First-principles data

With QSGW with the vertex, we obtain for rock salt cesium hydride a QP energy gap at the vertex-corrected QSGW level of 4.59 eV and an E_g^dir (QSGW + vertex) of 4.59 eV. In experiments on CsH (Fm-3m), the band gap is 4.4 eV (at zero pressure). With QSGW with the vertex, we obtain for GaSrGeH [P3m1] a QP energy gap at the vertex-corrected QSGW level of 1.22 eV and an E_g^dir (QSGW + vertex) of 1.44 eV. With QSGW with the vertex, we obtain for Be2PN3 [Cmc21] a QP energy gap at the vertex-corrected QSGW level of 7.76 eV and an E_g^dir (QSGW + vertex) of 7.90 eV.